Calculated properties

At the PBEsol level, a neutral missing O atom in CaRu₂O₆ in P3̄1m, No. 162 (27 atoms/cell) (remark: doubtful: the moment doesn't fit the electron count, so bands are partly filled on this k-mesh) shows a theoretical gap between filled and empty levels of 0.000 eV.
At the LDA level, Ga₁₄PbAs₁₂Sb₃ in Cm, No. 8 shows a theoretical gap between filled and empty levels of 0.000 eV.
According to HSE06, C on the P site in In₆PAs₂Sb₃ in P3m1, No. 156 (1/4 substitution) has a theoretical gap between filled and empty levels of 0.000 eV.
At the HSE06 level, Br on the O site (site 2 of 5) in Li₄MoO₅ in P1̄, No. 2 (1/20 substitution) shows a theoretical gap between filled and empty levels of 2.298 eV and a net spin moment of the cell of 1 μB.